* AlCoFe2C (P4/mmm, no. 123): DFT-LDA (remark: doubtful) C44 132.4 GPa, polycrystalline Poisson's ratio ν (Hill average) 0.250, polycrystalline P-wave velocity 8.264 km s⁻¹, transverse sound velocity vt of the polycrystalline aggregate 4.769 km s⁻¹, θD from elastic constants 738.0 K
* BeCdSn2Sb4 (I-4): PET-OMAD-S (machine-learned potential) C44 26.20 GPa, polycrystalline Poisson's ratio ν (Hill average) 0.311, polycrystalline P-wave velocity 3.471 km s⁻¹, transverse sound velocity vt of the polycrystalline aggregate 1.817 km s⁻¹, θD from elastic constants 193.4 K
* Sn2NiAuPd (P3m1, no. 156): MACE-MPA-0 (machine-learned potential) C44 14.92 GPa, polycrystalline Poisson's ratio ν (Hill average) 0.417, polycrystalline P-wave velocity 3.430 km s⁻¹, transverse sound velocity vt of the polycrystalline aggregate 1.292 km s⁻¹, θD from elastic constants 164.0 K
* Be2KBO3Cl2 (R32, no. 155): SevenNet-l3i5 (machine-learned potential) C44 15.25 GPa, polycrystalline Poisson's ratio ν (Hill average) 0.239, polycrystalline P-wave velocity 6.553 km s⁻¹, transverse sound velocity vt of the polycrystalline aggregate 3.836 km s⁻¹, θD from elastic constants 493.7 K
* BaLiCu2 (R3m): SevenNet-l3i5 (machine-learned potential) C44 8.27 GPa, polycrystalline Poisson's ratio ν (Hill average) 0.301, polycrystalline P-wave velocity 3.193 km s⁻¹, transverse sound velocity vt of the polycrystalline aggregate 1.704 km s⁻¹, θD from elastic constants 197.6 K
* Zr2GeC MAX phase (P63/mmc): PET-MAD-S 1.6 (machine-learned potential) C44 125.1 GPa, polycrystalline Poisson's ratio ν (Hill average) 0.228, polycrystalline P-wave velocity 6.120 km s⁻¹, transverse sound velocity vt of the polycrystalline aggregate 3.631 km s⁻¹, θD from elastic constants 469.6 K
* Ti6ZrSi4 (R-3m, no. 166): PET-OMAD-S (machine-learned potential) C44 62.12 GPa, max. Γ phonon freq. (computed cell) 409.0 cm^-1, polycrystalline Poisson's ratio ν (Hill average) 0.305, polycrystalline P-wave velocity 6.654 km s⁻¹, transverse sound velocity vt of the polycrystalline aggregate 3.527 km s⁻¹, θD from elastic constants 470.7 K
* Al3NiTi2 (R-3m, no. 166): HSE06 hybrid DFT C44 98.48 GPa, polycrystalline Poisson's ratio ν (Hill average) 0.203, polycrystalline P-wave velocity 7.880 km s⁻¹, transverse sound velocity vt of the polycrystalline aggregate 4.809 km s⁻¹, θD from elastic constants 646.1 K
* NbVTiN3 (P3m1, no. 156): MACE-MPA-0 (machine-learned potential) C44 179.5 GPa, polycrystalline Poisson's ratio ν (Hill average) 0.296, polycrystalline P-wave velocity 7.991 km s⁻¹, transverse sound velocity vt of the polycrystalline aggregate 4.298 km s⁻¹, θD from elastic constants 671.0 K
* Co2TaTi (P4/mmm, no. 123): EAM (force field) C44 106.9 GPa, polycrystalline Poisson's ratio ν (Hill average) 0.359, polycrystalline P-wave velocity 4.472 km s⁻¹, transverse sound velocity vt of the polycrystalline aggregate 2.099 km s⁻¹, θD from elastic constants 291.7 K
* Pd4RhCa5 (P4/mmm, no. 123): SevenNet-l3i5 (machine-learned potential) C44 22.56 GPa, polycrystalline Poisson's ratio ν (Hill average) 0.362, polycrystalline P-wave velocity 3.950 km s⁻¹, transverse sound velocity vt of the polycrystalline aggregate 1.839 km s⁻¹, θD from elastic constants 221.3 K
* Sn2AuPd9 (P4/mmm, no. 123): PET-OMat-S (machine-learned potential) C44 60.51 GPa, polycrystalline Poisson's ratio ν (Hill average) 0.375, polycrystalline P-wave velocity 4.123 km s⁻¹, transverse sound velocity vt of the polycrystalline aggregate 1.845 km s⁻¹, θD from elastic constants 244.5 K
* ZrPd2Ag (I4/mmm): EAM (force field) C44 61.85 GPa, polycrystalline Poisson's ratio ν (Hill average) 0.401, polycrystalline P-wave velocity 4.353 km s⁻¹, transverse sound velocity vt of the polycrystalline aggregate 1.769 km s⁻¹, θD from elastic constants 229.5 K
* BiHgCsF6 (P3, no. 143): r2SCAN meta-GGA C44 -3.26 GPa
* CrFe2Ni5 (I4/mmm): PET-OMat-S (machine-learned potential) C44 129.7 GPa, polycrystalline Poisson's ratio ν (Hill average) 0.272, polycrystalline P-wave velocity 5.896 km s⁻¹, transverse sound velocity vt of the polycrystalline aggregate 3.302 km s⁻¹, θD from elastic constants 489.3 K
* Al2BaH2 (P-3m1, no. 164): PET-OMAD-S (machine-learned potential) C44 40.19 GPa, polycrystalline Poisson's ratio ν (Hill average) 0.173, polycrystalline P-wave velocity 4.782 km s⁻¹, transverse sound velocity vt of the polycrystalline aggregate 3.008 km s⁻¹, θD from elastic constants 378.4 K
* GeSi8C (R3m): PET-OMat-S (machine-learned potential) C44 55.16 GPa, polycrystalline Poisson's ratio ν (Hill average) 0.238, calculated Vickers hardness (empirical relation) 8.559 GPa, polycrystalline P-wave velocity 7.737 km s⁻¹, transverse sound velocity vt of the polycrystalline aggregate 4.535 km s⁻¹, θD from elastic constants 564.6 K
* Al4AsSb3 (I-42m, no. 121): MACE-MPA-0 (machine-learned potential) C44 34.60 GPa, max. Γ phonon freq. (computed cell) 300.3 cm^-1, polycrystalline Poisson's ratio ν (Hill average) 0.293, calculated Vickers hardness (empirical relation) 4.026 GPa, polycrystalline P-wave velocity 4.742 km s⁻¹, transverse sound velocity vt of the polycrystalline aggregate 2.565 km s⁻¹
* BiTl4Cu4Cs4Sb3 (R3m, no. 160): PET-OMat-S (machine-learned potential) C44 10.29 GPa, polycrystalline Poisson's ratio ν (Hill average) 0.276, polycrystalline P-wave velocity 2.376 km s⁻¹, transverse sound velocity vt of the polycrystalline aggregate 1.322 km s⁻¹, θD from elastic constants 134.0 K
* V3ZrC2N2 (P-6m2, no. 187): PET-OMat-S (machine-learned potential) C44 131.3 GPa, polycrystalline Poisson's ratio ν (Hill average) 0.270, polycrystalline P-wave velocity 8.722 km s⁻¹, transverse sound velocity vt of the polycrystalline aggregate 4.899 km s⁻¹, θD from elastic constants 755.7 K
* CdMgC2N4 (R-3m, no. 166), on the lattice of MgZnC2N4: DFT (PBEsol) C44 -35.93 GPa